compound	space group	functional	D(EF) [per eV per atom]
In9SnY2	P4/mmm, no. 123	r2SCAN	0.46